Simulation summary

According to r2SCAN + SOC, holes in HfRh3B [Pm-3m] (remark: The undoped crystal's own electrons and holes change the coefficient by 10 μV/K or more up to 10²⁰ per cm³ at 300 K, up to 10²¹ at 600 K and up to 10²¹ at 900 K, and the second set's often at heavier doping and lower temperature too. Those values, of which some even have their sign reversed, hang on the gap, and on giving electrons and holes the same relaxation time. r2SCAN usually makes a gap too narrow. HSE06 gives these bands a gap of 0.11 eV) has a peak relaxation-time-normalized power factor at room temperature of 39 ×10¹⁰ W/(m K² s), a peak relaxation-time-normalized power factor at 600 K of 84 ×10¹⁰ W/(m K² s) and a peak relaxation-time-normalized power factor at 900 K of 95 ×10¹⁰ W/(m K² s).
At the r2SCAN + SOC level, holes in Ca3P2 (calcium phosphide) [C2/m] shows a peak relaxation-time-normalized power factor at room temperature of 9.3 ×10¹⁰ W/(m K² s).
At the r2SCAN + SOC level, conduction electrons in β-gallium nitride shows a peak relaxation-time-normalized power factor at room temperature of 1.7 ×10¹⁰ W/(m K² s), a peak relaxation-time-normalized power factor at 600 K of 4.6 ×10¹⁰ W/(m K² s) and a peak relaxation-time-normalized power factor at 900 K of 8.3 ×10¹⁰ W/(m K² s).
At the r2SCAN + SOC level, holes in SnPO3F (tin(II) monofluorophosphate) [P2_1/c] shows a peak relaxation-time-normalized power factor at 600 K of 19 ×10¹⁰ W/(m K² s) and a peak relaxation-time-normalized power factor at 900 K of 28 ×10¹⁰ W/(m K² s).
At the HSE06 + SOC level, holes in InSbSe3 [Cmc2_1] shows a peak relaxation-time-normalized power factor at room temperature of 10 ×10¹⁰ W/(m K² s), a peak relaxation-time-normalized power factor at 600 K of 28 ×10¹⁰ W/(m K² s) and a peak relaxation-time-normalized power factor at 900 K of 42 ×10¹⁰ W/(m K² s).
According to HSE06 + SOC, conduction electrons in WO3 (tungsten(VI) oxide) [Pbcm] has a peak relaxation-time-normalized power factor at room temperature of 13 ×10¹⁰ W/(m K² s), a peak relaxation-time-normalized power factor at 600 K of 28 ×10¹⁰ W/(m K² s) and a peak relaxation-time-normalized power factor at 900 K of 42 ×10¹⁰ W/(m K² s).
According to HSE06 + SOC, holes in MgGe2Se3 [Immm] has a peak relaxation-time-normalized power factor at room temperature of 15 ×10¹⁰ W/(m K² s), a peak relaxation-time-normalized power factor at 600 K of 44 ×10¹⁰ W/(m K² s) and a peak relaxation-time-normalized power factor at 900 K of 76 ×10¹⁰ W/(m K² s).
At the r2SCAN + SOC level, holes in tetragonal BaCu2S2 (remark: The undoped crystal's own electrons and holes change the coefficient by 10 μV/K or more up to 10¹⁸ per cm³ at 600 K and up to 10¹⁹ at 900 K, and the second set's often at heavier doping and lower temperature too. Those values, of which some even have their sign reversed, hang on the gap, and on giving electrons and holes the same relaxation time. r2SCAN usually makes a gap too narrow. HSE06 gives these bands a gap of 1.45 eV) shows a peak relaxation-time-normalized power factor at room temperature of 22 ×10¹⁰ W/(m K² s), a peak relaxation-time-normalized power factor at 600 K of 49 ×10¹⁰ W/(m K² s) and a peak relaxation-time-normalized power factor at 900 K of 65 ×10¹⁰ W/(m K² s).
According to r2SCAN + SOC, electrons in Ca4Bi2O [I4/mmm] (remark: The undoped crystal's own electrons and holes change the coefficient by 10 μV/K or more up to 10¹⁸ per cm³ at 900 K, and the second set's often at heavier doping and lower temperature too. Those values hang on the gap, and on giving electrons and holes the same relaxation time. r2SCAN usually makes a gap too narrow. HSE06 gives these bands a gap of 0.87 eV) has a peak relaxation-time-normalized power factor at room temperature of 3.8 ×10¹⁰ W/(m K² s), a peak relaxation-time-normalized power factor at 600 K of 14 ×10¹⁰ W/(m K² s) and a peak relaxation-time-normalized power factor at 900 K of 28 ×10¹⁰ W/(m K² s).
According to r2SCAN + SOC, conduction electrons in NdZnPO [R-3m] has a maximum PF/τ at room temperature with a Seebeck coefficient of at least 100 μV/K in magnitude of 17 ×10¹⁰ W/(m K² s).
At the HSE06 + SOC level, conduction electrons in Mg2B24C [P-4n2] shows a maximum PF/τ at room temperature with a Seebeck coefficient of at least 100 μV/K in magnitude of 6.2 ×10¹⁰ W/(m K² s).
According to HSE06 + SOC, holes in SrCa4Se5 [C2/m] has a peak relaxation-time-normalized power factor at room temperature of 5.7 ×10¹⁰ W/(m K² s), a peak relaxation-time-normalized power factor at 600 K of 15 ×10¹⁰ W/(m K² s) and a peak relaxation-time-normalized power factor at 900 K of 26 ×10¹⁰ W/(m K² s).
According to r2SCAN + SOC, conduction electrons in Ni3Ga7 [Im-3m] (remark: The undoped crystal's own electrons and holes change the coefficient by 10 μV/K or more up to 10²¹ per cm³ at 300 K, up to 10²¹ at 600 K and up to 10²¹ at 900 K, and the second set's often at heavier doping and lower temperature too. Those values hang on the overlap, and on giving electrons and holes the same relaxation time. HSE06 gives these bands no gap) has a peak relaxation-time-normalized power factor at room temperature of 0.81 ×10¹⁰ W/(m K² s), a peak relaxation-time-normalized power factor at 600 K of 2.5 ×10¹⁰ W/(m K² s) and a peak relaxation-time-normalized power factor at 900 K of 5.1 ×10¹⁰ W/(m K² s).
At the r2SCAN + SOC level, electrons in Ga2Te2S [Imm2] shows a peak relaxation-time-normalized power factor at room temperature of 19 ×10¹⁰ W/(m K² s), a peak relaxation-time-normalized power factor at 600 K of 59 ×10¹⁰ W/(m K² s) and a peak relaxation-time-normalized power factor at 900 K of 100 ×10¹⁰ W/(m K² s).
According to r2SCAN + SOC, conduction electrons in BaTe3O8 [C2/c] has a peak relaxation-time-normalized power factor at room temperature of 14 ×10¹⁰ W/(m K² s), a peak relaxation-time-normalized power factor at 600 K of 27 ×10¹⁰ W/(m K² s) and a peak relaxation-time-normalized power factor at 900 K of 36 ×10¹⁰ W/(m K² s).
According to r2SCAN + SOC, electrons in Sr2AgCuSe2F2 [P-4m2] has a peak relaxation-time-normalized power factor at room temperature of 2.2 ×10¹⁰ W/(m K² s), a peak relaxation-time-normalized power factor at 600 K of 6.0 ×10¹⁰ W/(m K² s) and a peak relaxation-time-normalized power factor at 900 K of 10 ×10¹⁰ W/(m K² s).
At the HSE06 + SOC level, electrons in SrTa2O6 [Pnma] shows a peak relaxation-time-normalized power factor at room temperature of 6.9 ×10¹⁰ W/(m K² s), a peak relaxation-time-normalized power factor at 600 K of 21 ×10¹⁰ W/(m K² s) and a peak relaxation-time-normalized power factor at 900 K of 38 ×10¹⁰ W/(m K² s).
At the HSE06 + SOC level, conduction electrons in Ag9GaS6 [P1] shows a peak relaxation-time-normalized power factor at room temperature of 1.5 ×10¹⁰ W/(m K² s), a peak relaxation-time-normalized power factor at 600 K of 4.2 ×10¹⁰ W/(m K² s) and a peak relaxation-time-normalized power factor at 900 K of 7.5 ×10¹⁰ W/(m K² s).
At the HSE06 + SOC level, electrons in Nb3TeI7 [P3m1] shows a peak relaxation-time-normalized power factor at room temperature of 6.6 ×10¹⁰ W/(m K² s), a peak relaxation-time-normalized power factor at 600 K of 12 ×10¹⁰ W/(m K² s) and a peak relaxation-time-normalized power factor at 900 K of 13 ×10¹⁰ W/(m K² s).
At the r2SCAN + SOC level, holes in CrO3 (chromium trioxide) [Ama2] shows a peak relaxation-time-normalized power factor at room temperature of 24 ×10¹⁰ W/(m K² s), a peak relaxation-time-normalized power factor at 600 K of 41 ×10¹⁰ W/(m K² s) and a peak relaxation-time-normalized power factor at 900 K of 50 ×10¹⁰ W/(m K² s).
According to HSE06 + SOC, conduction electrons in Lu2ZrO5 [Cmcm] has a peak relaxation-time-normalized power factor at room temperature of 3.1 ×10¹⁰ W/(m K² s), a peak relaxation-time-normalized power factor at 600 K of 11 ×10¹⁰ W/(m K² s) and a peak relaxation-time-normalized power factor at 900 K of 22 ×10¹⁰ W/(m K² s).
According to HSE06 + SOC, conduction electrons in Bi4GeS7 [Cm] has a peak relaxation-time-normalized power factor at room temperature of 2.5 ×10¹⁰ W/(m K² s), a peak relaxation-time-normalized power factor at 600 K of 6.6 ×10¹⁰ W/(m K² s) and a peak relaxation-time-normalized power factor at 900 K of 11 ×10¹⁰ W/(m K² s).
At the r2SCAN + SOC level, conduction electrons in AgP3S6 [P2/c] shows a peak relaxation-time-normalized power factor at room temperature of 12 ×10¹⁰ W/(m K² s), a peak relaxation-time-normalized power factor at 600 K of 26 ×10¹⁰ W/(m K² s) and a peak relaxation-time-normalized power factor at 900 K of 33 ×10¹⁰ W/(m K² s).
According to r2SCAN + SOC, conduction electrons in Pt3Sb [I4/mmm] (remark: The undoped crystal's own electrons and holes change the coefficient by 10 μV/K or more up to 10²¹ per cm³ at 300 K, up to 10²¹ at 600 K and up to 10²¹ at 900 K, and the second set's often at heavier doping and lower temperature too. Those values hang on the overlap, and on giving electrons and holes the same relaxation time. HSE06 gives these bands no gap) has a peak relaxation-time-normalized power factor at room temperature of 0.24 ×10¹⁰ W/(m K² s), a peak relaxation-time-normalized power factor at 600 K of 0.47 ×10¹⁰ W/(m K² s) and a peak relaxation-time-normalized power factor at 900 K of 1.5 ×10¹⁰ W/(m K² s).